{"compound": "La3FeGaS7", "space_group": "P63", "method": "r²SCAN", "incompressibility [GPa]": 59}
{"compound": "Mg2RhIrO6", "space_group": "R3", "method": "HSE06", "magnitude of the largest Ir magnetic moment within atomic spheres [μB]": 0.86, "magnitude of the largest O magnetic moment within atomic spheres [μB]": 0.13, "magnitude of the largest Rh magnetic moment within atomic spheres [μB]": 0.11}
{"compound": "La12Ni6Sn", "space_group": "Im-3", "method": "r²SCAN", "unsigned quadrupole coupling constant (QCC) of Ni [MHz]": 27.4, "highest nuclear quadrupole resonance frequency of nickel [MHz]": 14.2, "zz component of the Sn electric-field-gradient tensor in its principal axis system [×10²¹ V/m²]": 0.00}
{"compound": "Ba12Cl5F19", "space_group": "P-62m", "method": "r²SCAN", "incompressibility [GPa]": 56}
{"compound": "crystalline Ag3Ni–ZrO2 interface, with 2 interfacial O atoms per nm²", "method": "r²SCAN", "remark": "a learned potential made the glass", "Φ_m of the separated electrode [eV]": 5.329, "rigid work of separation [J/m^2]": 1.807}
{"compound": "ordered Zr0.75Ti0.25Co2", "space_group": "R3m", "method": "r²SCAN", "logarithmic volume derivative of the magnetic moment": 1.77, "inverse volume compressibility [GPa]": 168}
{"compound": "VTeSe", "space_group": "C2/m", "method": "r2SCAN+rVV10", "size of the spin moment per vanadium atom with spin-orbit interaction included [μB]": 1.44}
{"compound": "TiV5", "space_group": "Cmmm", "method": "r²SCAN", "⟨q_Bader⟩(Ti) [e]": 0.79, "⟨q_Bader⟩(V) [e]": -0.16}